First-principles data

PuSm3Rb4S8 [R-3m, No. 166]
functional: r2SCAN+rVV10 shifted to the HSE06 gap
index of refraction at 589 nm for light polarized perpendicular to the c-axis: 2.25
refractive index at 589 nm for light polarized along c: 2.09

AgCd3Cl8 [C2/m]
functional: r2SCAN+rVV10 shifted to the HSE06 gap
refractive index at 589 nm for light polarized almost perpendicular to the bc plane: 1.70
index of refraction at 589 nm for light polarized 4° from the c-axis: 1.82
n_b(589 nm): 1.97

PaCaK2S4 [P2/m, No. 10]
functional: r2SCAN+rVV10 shifted to the HSE06 gap
index of refraction at 589 nm for light polarized 34° from the c-axis: 2.08
n_b(589 nm): 2.19
refractive index at 589 nm in a direction 16° from the a axis: 2.25

CaNi2P4O14 [P1, No. 1]
functional: r2SCAN+U shifted to the HSE06 gap
n(589 nm) at 36° from the b axis: 1.16
refractive index at 589 nm in a direction 34° from the a axis: 1.77
index of refraction at 589 nm for light polarized 42° from the c-axis: 1.99

V4Ga2O9 [C2/c, No. 15]
functional: r2SCAN+U shifted to the HSE06 gap
refractive index for 589 nm light polarised parallel to the a-axis: 2.26
refractive index at 589 nm for light polarized along c: 2.33
n_b(589 nm): 2.51

Zr2ON2 [Pnma, No. 62]
functional: r2SCAN shifted to the HSE06 gap
refractive index for 589 nm light polarised parallel to the a-axis: 3.68
n_b(589 nm): 4.11
refractive index at 589 nm for light polarized along c: 3.52

RbTiBr5 [Imm2]
functional: r2SCAN+rVV10 shifted to the HSE06 gap
refractive index for 589 nm light polarised parallel to the a-axis: 2.02
n_b(589 nm): 1.89
refractive index at 589 nm for light polarized along c: 1.90

Sr3LuFeO6 [R-3c]
functional: r2SCAN+U shifted to the HSE06 gap
index of refraction at 589 nm for light polarized perpendicular to the c-axis: 1.98
refractive index at 589 nm for light polarized along c: 2.08

RbKMnSe2S [C2/m]
functional: r2SCAN+rVV10 shifted to the HSE06 gap
index of refraction at 589 nm for light polarized 18° from the c-axis: 2.69
n_b(589 nm): 2.02
refractive index at 589 nm in a direction 49° from the a axis: 3.36

sodium indate (NaInO2) [R-3m, No. 166]
functional: r2SCAN shifted to the HSE06 gap
index of refraction at 589 nm for light polarized perpendicular to the c-axis: 1.92
refractive index at 589 nm for light polarized along c: 1.84

Na3Fe2Se4 [Pnma]
functional: r2SCAN shifted to the HSE06 gap
refractive index for 589 nm light polarised parallel to the a-axis: 2.55
n_b(589 nm): 3.01
refractive index at 589 nm for light polarized along c: 2.51

Ca2MgCl6 [C2/m]
functional: r2SCAN+rVV10 shifted to the HSE06 gap
refractive index at 589 nm in a direction 34° from the a axis: 1.68
n_b(589 nm): 1.71
index of refraction at 589 nm for light polarized 44° from the c-axis: 1.72

AuAg3O2 [R-3m, No. 166]
functional: r2SCAN shifted to the HSE06 gap
index of refraction at 589 nm for light polarized perpendicular to the c-axis: 2.67
refractive index at 589 nm for light polarized along c: 2.70

lanthanum indate (LaInO3) [R-3c, No. 167]
functional: r2SCAN shifted to the HSE06 gap
index of refraction at 589 nm for light polarized perpendicular to the c-axis: 2.12
refractive index at 589 nm for light polarized along c: 2.02

Rb3Ce2InSe6 [C2/m]
functional: r2SCAN+rVV10 shifted to the HSE06 gap
refractive index at 589 nm normal to the ab plane: 2.13
refractive index for 589 nm light polarised parallel to the a-axis: 2.27
n_b(589 nm): 2.27

CsRbPb2As2 [P3m1]
functional: r2SCAN shifted to the HSE06 gap + spin-orbit coupling
index of refraction at 589 nm for light polarized perpendicular to the c-axis: 3.79
refractive index at 589 nm for light polarized along c: 2.86

Li5BiSi2O8 [C2]
functional: r2SCAN shifted to the HSE06 gap
index of refraction at 589 nm for light polarized 11° from the c-axis: 1.82
refractive index at 589 nm in a direction 13° from the a axis: 1.86
n_b(589 nm): 1.87

PdCs2I2Br4 [I4/mmm, No. 139]
functional: r2SCAN+rVV10 shifted to the HSE06 gap
index of refraction at 589 nm for light polarized perpendicular to the c-axis: 2.51
refractive index at 589 nm for light polarized along c: 1.89

CsKPtH2 [R3m]
functional: r2SCAN+rVV10 shifted to the HSE06 gap
index of refraction at 589 nm for light polarized perpendicular to the c-axis: 2.07
refractive index at 589 nm for light polarized along c: 1.90

C14H15NO6 [P-1, No. 2]
functional: r2SCAN+rVV10 shifted to the HSE06 gap
n(589 nm) at 24° from the b axis: 1.58
RI (589 nm, ⊥ bc plane): 1.81
index of refraction at 589 nm for light polarized 13° from the c-axis: 1.96

C19H14O2S3 [P-1, No. 2]
functional: r2SCAN+rVV10 shifted to the HSE06 gap
refractive index at 589 nm in a direction 21° from the a axis: 1.80
index of refraction at 589 nm for light polarized 8° from the c-axis: 2.10
n(589 nm) at 47° from the b axis: 2.65

C24H24MnN6O4 [P-1, No. 2]
functional: r2SCAN+rVV10 shifted to the HSE06 gap
index of refraction at 589 nm for light polarized 45° from the c-axis: 1.62
n(589 nm) at 10° from the b axis: 1.84
refractive index at 589 nm in a direction 44° from the a axis: 1.87

CeIBrF [R3m, No. 160]
functional: r2SCAN+rVV10 shifted to the HSE06 gap
index of refraction at 589 nm for light polarized perpendicular to the c-axis: 1.89
refractive index at 589 nm for light polarized along c: 1.91

BiICl4 [C2/c, No. 15]
functional: r2SCAN+rVV10 shifted to the HSE06 gap
index of refraction at 589 nm for light polarized 40° from the c-axis: 2.04
n_b(589 nm): 2.05
refractive index at 589 nm in a direction 42° from the a axis: 2.54

NdAlH6 [R-3m]
functional: r2SCAN shifted to the HSE06 gap
index of refraction at 589 nm for light polarized perpendicular to the c-axis: 2.46
refractive index at 589 nm for light polarized along c: 2.48

V4Ag2SrO12 [P4/nbm, No. 125]
functional: r2SCAN shifted to the HSE06 gap
index of refraction at 589 nm for light polarized perpendicular to the c-axis: 2.22
refractive index at 589 nm for light polarized along c: 2.32

Na2K3CsAs2 [P3m1, No. 156]
functional: r2SCAN+rVV10 shifted to the HSE06 gap
index of refraction at 589 nm for light polarized perpendicular to the c-axis: 3.47
refractive index at 589 nm for light polarized along c: 3.29

Bi2ZnCaSr [Cmc21, No. 36]
functional: r2SCAN+rVV10 shifted to the HSE06 gap
refractive index for 589 nm light polarised parallel to the a-axis: 4.59
n_b(589 nm): 4.66
refractive index at 589 nm for light polarized along c: 4.55

KCr3Se3 [P63/m]
functional: r2SCAN shifted to the HSE06 gap
index of refraction at 589 nm for light polarized perpendicular to the c-axis: 2.76
refractive index at 589 nm for light polarized along c: 2.30

AgErP2Se6 [P-31c, No. 163]
functional: r2SCAN+rVV10 shifted to the HSE06 gap
index of refraction at 589 nm for light polarized perpendicular to the c-axis: 3.03
refractive index at 589 nm for light polarized along c: 2.66

CeSrK2F8 [I-4m2, No. 119]
functional: r2SCAN shifted to the HSE06 gap
index of refraction at 589 nm for light polarized perpendicular to the c-axis: 1.54
refractive index at 589 nm for light polarized along c: 1.55

PuHBr2 [P63/mmc, No. 194]
functional: r2SCAN+rVV10 shifted to the HSE06 gap
index of refraction at 589 nm for light polarized perpendicular to the c-axis: 2.10
refractive index at 589 nm for light polarized along c: 2.01